We ran DFT (r2SCAN) on monoclinic IrO2F [Cc, No. 9] and found that its imaginary dielectric function ε_2 (interband only) at 0.5 eV is 89, its imaginary dielectric function ε_2 (interband only) at 0.75 eV is 53, its imaginary dielectric function ε_2 (interband only) at 1 eV is 26, its imaginary dielectric function ε_2 (interband only) at 1.25 eV is 18, its imaginary dielectric function ε_2 (interband only) at 1.5 eV is 8.0 and its imaginary dielectric function ε_2 (interband only) at 2 eV is 2.3. When monoclinic Ca3Mn2N4 [C2/m, No. 12] is calculated with DFT (r2SCAN), the V/N is 14.1 Å³/atom. We ran DFT (r2SCAN) on CuMg14AlO16 [P4/mmm] (at 300 K) and found that its κ_L is 12 W/(m·K), its phonon thermal conductivity of the isotopically pure crystal is 12 W/(m·K), its lattice thermal conductivity of a polycrystal with 100 nm grains is 6.8 W/(m·K), its thermal diffusivity of the lattice is 3.7 mm²/s, its constant-volume heat capacity is 3.32 MJ/(m³ K) and its anharmonic linewidth/frequency (heat-capacity-weighted, %) is 2.0. We ran r2SCAN+SOC on Zn3Cd2In2S8 [F222] (-3.6% biaxial strain in the (001) plane, other dimensions held) and found that its calculated minimum direct band gap is 1.928 eV.